DFT results

PET-OMat-S+D3(BJ) (machine-learned potential) gives Sc2InGaN4 (R-3m) a unit cell volume (hexagonal axes) of 268.2 Å³ and a number of formula units Z of 3.
DFT-PBE predicts that Y5Co2C8Cl2 (Pm) has a unit cell volume of 279.1 Å³, a number of formula units Z of 1 and a volume per atom of 16.42 Å³.
DFT-PBEsol predicts that Ta2CN (Imm2) has a unit cell volume (Z = 2) of 87.68 Å³ and a volume per atom of 10.96 Å³.
PET-MAD-S 1.6 (machine-learned potential) gives MgZn3Se2STe (Cm) a unit cell volume of 387.0 Å³, a number of formula units Z of 2 and a volume per atom of 24.19 Å³.
DFT (LDA) gives CsIn2 (Imma) a unit cell volume of 400.1 Å³ and a number of atoms in the cell of 12.
hybrid DFT (HSE06) gives CsKSnF6 (C2) a unit cell volume of 419.5 Å³ and a number of formula units Z of 2.
PET-OMat-S (machine-learned potential) gives MnFe (P-6m2) a unit cell volume of 20.82 Å³ and a number of formula units Z of 1.
DFT-PBEsol gives InGa2AlS6 (Cm) a unit cell volume of 403.1 Å³, a number of formula units Z of 2 and a volume per atom of 20.15 Å³.
DFT (r2SCAN) gives K3Tl2O4 (C2/c) a unit cell volume of 755.3 Å³, a number of atoms in the cell of 36 and a volume per atom of 20.98 Å³.
DFT (r2SCAN) gives LiScGe (P-62m) a unit cell volume (Z = 3) of 156.9 Å³.
DFT (r2SCAN) predicts that AgHfSb (P4/nmm) has a unit cell volume (6 atoms) of 139.4 Å³ and a volume per atom of 23.23 Å³.
r2SCAN+rVV10 gives Li3AuO3 (P42/mnm) a unit cell volume (Z = 4) of 291.8 Å³ and a volume per atom of 10.42 Å³.
rev-vdW-DF2 predicts that K2PdSe10 (Pbam) has a unit cell volume of 1494 Å³ and a number of atoms in the cell of 52.
DFT (r2SCAN) predicts that GdAlNb2O6 (C2) has a unit cell volume (60 atoms) of 745.2 Å³.
DFT-PBE gives RbGd2SbS2 (P63/mmc) a unit cell volume of 356.0 Å³, a number of atoms in the cell of 12 and a volume per atom of 29.67 Å³.
MACE-MPA-0 (machine-learned potential) predicts that BaSrCrBiSe6 (F-43m) has a unit cell volume (40 atoms) of 1173 Å³ and a volume per atom of 29.32 Å³.
DFT (r2SCAN) predicts that In3GaAlN5 (R3m) has a unit cell volume (hexagonal axes) of 410.1 Å³ and a number of formula units Z of 3.
DFT (r2SCAN) predicts that Li2Sc3P3S (P3m1) has a unit cell volume of 473.6 Å³, a number of formula units Z of 3 and a volume per atom of 17.54 Å³.
LAK gives CsK (Pm-3m) a unit cell volume of 187.4 Å³ and a number of formula units Z of 1.
PET-OMat-S+D3(BJ) (machine-learned potential) gives ordered Sc0.5Ga0.25Al0.25N (C2/m) a unit cell volume of 160.8 Å³ and a number of atoms in the cell of 16.
PET-OMAD-S+D3(BJ) (machine-learned potential) gives HfSSe (P3m1) a unit cell volume (9 atoms) of 192.0 Å³.
vdW-DF3-opt2 predicts that Hf4RuAlC2 (P-6m2) has a unit cell volume (8 atoms) of 125.1 Å³.
mBEEF gives UReB3 (P63/mmc) a unit cell volume (10 atoms) of 109.7 Å³ and a volume per atom of 10.97 Å³.
DFT-PBEsol predicts that In7Ge3 (P-3m1) has a unit cell volume of 2067 Å³ and a number of formula units Z of 8.
DFT-PBEsol predicts that Sc6Bi4SeS (C2/m) has a unit cell volume of 564.0 Å³ and a number of formula units Z of 2.
DFT (r2SCAN) gives Ta3Al (Cmcm) a unit cell volume of 277.4 Å³, a number of atoms in the cell of 16 and a volume per atom of 17.34 Å³.
r2SCAN+rVV10 predicts that TaSiC2 (R3m) has a unit cell volume (hexagonal axes, Z = 3) of 152.3 Å³.
r2SCAN+rVV10 predicts that W2Ta3Ni (Cm) has a unit cell volume of 193.3 Å³ and a number of formula units Z of 2.
r2SCAN+U predicts that Ca2NiMnCm2O8 (Cm) has a unit cell volume of 344.7 Å³, a number of atoms in the cell of 28 and a volume per atom of 12.31 Å³.
LDA+SOC gives Fr2CsH3 (I4/mmm) a unit cell volume of 350.5 Å³, a number of formula units Z of 2 and a volume per atom of 29.20 Å³.
r2SCAN+D4 gives Bi2AcO4I (P4/mmm) a unit cell volume (Z = 1) of 160.2 Å³.
GFN1-xTB (tight binding) gives ordered In0.5Ga0.375Al0.125N (Pm) a unit cell volume of 237.4 Å³ and a number of atoms in the cell of 16.